Computed values

We ran r2SCAN on FeAsP (Pmn21, No. 31) (calculated at 300 K) and found that its a-axis lattice thermal conductivity is 50 W/(m K), its b-axis lattice thermal conductivity is 36 W/(m K) and its lattice thermal conductivity along the c axis is 40 W/(m K).
We ran HSE06+D3 on InAsS4 (I-4, No. 82) and found that its calculated band gap is 2.96 eV.
We ran PBEsol on interstitial C in SrNb8O14 (Pbam) (remark: may include the filling of a band) and found that its binding energy of a single interstitial C atom is -0.26 eV.
When the (001) surface of Au3Ag4 (C2/m) (12.5 Å film) is calculated with r2SCAN (remark: doubtful), the near-Fermi-level density of states (DOS, window half-width ≈ 0.2 eV) is 0.242 states/eV per atom.
When HgAl2Te4 (I-4, No. 82) (calculated at 600 K) is calculated with r2SCAN+rVV10, the a-axis lattice thermal conductivity is 0.89 W/(m K), the b-axis lattice thermal conductivity is 0.89 W/(m K) and the lattice thermal conductivity along the c axis is 0.87 W/(m K).
When RbNaAg2Br4 (I222, No. 23) is calculated with r2SCAN+rVV10, the E_above_hull is 57 meV/atom, the cohesive energy is 2.89 eV/atom and the volumetric mass density is 4.41 g/cm³.
When the (11-20) Nb3V4Sn2 surface (P-3m1, No. 164) (slab thickness = 9.0 Å) is calculated with PBEsol, the near-Fermi-level density of states (DOS, window half-width ≈ 0.2 eV) is 1.193 states/eV per atom.
When Sc4Ag (C2/m, No. 12) is calculated with r2SCAN, the number of electrons in occupied 3d states per Sc atom is 1.9, the mean energy of the filled scandium 3d states measured from the Fermi level is -0.92 eV, the number of electrons in occupied 4d states per Ag atom is 9.7 and the mean energy of the filled silver 4d states measured from the Fermi level is -5.45 eV.
When Ba2YNbO6 (BYNO) (Fm-3m, No. 225) ((001)-plane biaxial strain: +1.6%) is calculated with r2SCAN (remark: doubtful), the orientationally averaged effective hole mass (harmonic average) is 1.490 m₀.
When RbNaS (P4/nmm, No. 129) is calculated with r2SCAN+rVV10, the vibrational free energy at 50 K is 25 meV/atom, the vibrational free energy at 100 K is 20 meV/atom, the vibrational free energy at 200 K is -3 meV/atom, the vibrational free energy at 298 K is -38 meV/atom, the vibrational free energy at 600 K is -187 meV/atom and the vibrational free energy at 1000 K is -445 meV/atom.
We ran BEEF-vdW on LaCoP (I41md, No. 109) ((001)-plane biaxial strain: -1.6%) and found that its calculated band gap is 0.00 eV.
We ran r2SCAN+rVV10 on RbAmTe2 (P63/mmc) and found that its calculated band gap with SOC is 0.00 eV.
We ran r2SCAN on MgIr2Si (Cmcm, No. 63) and found that its EFG Vzz (Mg) is -1.00 ×10²¹ V/m², its EFG asymmetry parameter η at the Mg site is 0.42, its abs(CQ) for Mg is 4.83 MHz, its frequency of the uppermost Mg NQR line is 1.40 MHz, its EFG Vzz (Si) is 3.07 ×10²¹ V/m² and its EFG asymmetry parameter η at the Si site is 0.86.
We ran r2SCAN on pyrochlore Nd2Pt2O7 (calculated at 300 K) and found that its third-order force as a percentage of the second-order force for classical thermal displacements is 13, its percentage of the inverse lifetime of heat-carrying phonons due to four-phonon collisions is 6 and its percentage of lattice thermal conductivity from wave-like tunnelling is 3.
We ran r2SCAN on Mg on Zr's site next to N on O's site in monoclinic ZrO2 (P21/c) (remark: Mg_Zr–N_O(+5) has rearranged away from the named sites; Mg_Zr–N_O(+5) may not be converged) and found that its metastable ε(5+/4+) − Ev is 1.05 eV.
When Al2GeO (I-42d, No. 122) is calculated with r2SCAN+SOC (remark: The undoped crystal's own electrons and holes change the coefficient by 10 μV/K or more up to 10²⁰ per cm³ at 300 K, up to 10²¹ at 600 K and up to 10²¹ at 900 K, and the second set's often at heavier doping and lower temperature too. Those values hang on the overlap, and on giving electrons and holes the same relaxation time. r2SCAN can close a real gap. HSE06 gives these bands no gap), the thermopower S (undoped, a direction, 300 K) is 14 μV/K, the thermopower S (undoped, a direction, 600 K) is 20 μV/K, the thermopower S (undoped, a direction, 900 K) is 20 μV/K, the undoped c-axis Seebeck coefficient at 300 K is 1 μV/K, the undoped c-axis Seebeck coefficient at 600 K is 2 μV/K and the undoped c-axis Seebeck coefficient at 900 K is 10 μV/K.
We ran r2SCAN on ZnGe13Si17P (P1, No. 1) and found that its number of electrons in occupied 3d states per Zn atom is 9.9, its mean energy of the filled zinc 3d states measured from the Fermi level is -6.88 eV, its number of electrons in occupied 4s states per Ge atom is 1.3, its mean energy of the filled germanium 4s states measured from the Fermi level is -9.06 eV, its number of electrons in occupied 4p states per Ge atom is 2.7 and its mean energy of the filled germanium 4p states measured from the Fermi level is -3.48 eV.
We ran HSE06 on Mg4HfS6 (C2/m, No. 12) and found that its calculated band gap is 3.06 eV.
When La6P5Se (C2/m, No. 12) is calculated with r2SCAN+rVV10, the interband part of Im ε(ω) at a photon energy of 0.5 eV is 0.20, the interband part of Im ε(ω) at a photon energy of 0.75 eV is 0.07, the interband part of Im ε(ω) at a photon energy of 1 eV is 0.03, the interband part of Im ε(ω) at a photon energy of 1.25 eV is 0.21, the interband part of Im ε(ω) at a photon energy of 1.5 eV is 2.8 and the interband part of Im ε(ω) at a photon energy of 2 eV is 6.8.
When FrK2F3 (P-3m1, No. 164) is calculated with r2SCAN, the effective mass of electrons is 0.42 m₀.
When AgSbO3/K0.5Ag0.5TaO3 on AgSbO3(001) is calculated with a dielectric-dependent hybrid+SOC, the valence band discontinuity ΔEv (positive if higher in the first layer) is 0.373 eV, the calculated energy gap of the first layer is 1.001 eV and the calculated energy gap of the second layer is 3.486 eV.
When LiAg3Ni2O6 (C2/m, No. 12) (temperature: 600, bands: hse06, carriers: electrons, doping: 19) is calculated with perturbation theory (r2SCAN+U), the ε∞ used in AMSET is 12.4.
When Sr8Y (I4/mmm, No. 139) is calculated with r2SCAN (remark: metallic, and in good metals electrons carry most of the heat), the ratio of bulk to shear moduli (K/G) is 2.16, the longitudinal sound velocity is 2.82 km s⁻¹, the transverse wave speed cT is 1.51 km s⁻¹, the average speed of sound is 1.69 km s⁻¹, the ΘD is 134 K and the minimal lattice thermal conductivity (k_min) is 0.23 W/(m K).
When InSbTe3 (R3m, No. 160) is calculated with r2SCAN+rVV10, the volumetric mass density is 6.40 g/cm³ and the cohesive energy is 2.85 eV/atom.